Calculated properties

Sc2Sn7 in #119 by r2SCAN → magnetic moment per formula unit 0.00 μB
VRuIr6 in P4332 by r2SCAN → magnetic moment per formula unit 0.00 μB
BrEu2H3 in #164 by PBEsol+SOC → magnetic moment per formula unit 13.93 μB
CuPt6Sn in #225 by MS2 → magnetic moment per formula unit 0.00 μB
Al2Na2O7Sb2 in #164 by HSE06 → magnetic moment per formula unit 0.00 μB
SrBe2N2 in I4/mcm by r2SCAN → magnetic moment per formula unit 0.00 μB
K11LiMn4O16 in #121 by r2SCAN+U → magnetic moment per formula unit 0.00 μB
AlAs4CuSi2 in #7 by r2SCAN → magnetic moment per formula unit 0.00 μB
MgTe in #136 by r2SCAN+rVV10 → magnetic moment per formula unit 0.00 μB
F3Tl in #82 by r2SCAN+rVV10 → magnetic moment per formula unit 0.00 μB
Mo4Cr3WMn4In4 in P-43m by TM (remark: doubtful; another spin order may be lower) → magnetic moment per formula unit 8.12 μB
spinel Fe2NiS4 by r2SCAN → magnetic moment per formula unit 0.00 μB
BaCr4O8 in R-3 by PBE+U (remark: another spin order may be lower) → magnetic moment per formula unit 10.00 μB
DyRh3IrPb in R3m by r2SCAN (remark: 4f moments left out) → magnetic moment per formula unit 0.00 μB
Cu2MgS5Y2 in #14 by r2SCAN → magnetic moment per formula unit 0.00 μB
GdSc3In2N6 in P3m1 by r2SCAN (remark: another spin order may be lower) → magnetic moment per formula unit 7.00 μB